formula & space group & functional & remark & result & lab value \\
\hline
cubic Hf3N4 & I-43d & Boltzmann equation in r2SCAN & - & r2SCAN Boltzmann-transport lattice thermal conductivity anisotropy (highest/lowest direction) at room temperature 1.00; lowest directional κ$_{L}$ at room temperature (r2SCAN, phonon BTE) 6.77 W m-1 K-1; average relative linewidth ⟨Γ/ω⟩ at room temperature from the r2SCAN phonon Boltzmann equation 1.37 % & - \\
cubic gadolinium oxide & - & Boltzmann equation in r2SCAN & without scattering by spins & r2SCAN Boltzmann-transport lattice thermal conductivity anisotropy (highest/lowest direction) at room temperature 1.00; lowest directional κ$_{L}$ at room temperature (r2SCAN) 9.70 W m-1 K-1; r2SCAN BTE lattice thermal conductivity at room temperature, averaged over x, y and z 9.73 W m-1 K-1 & thermal conductivity 0.1 W/(cm K) \\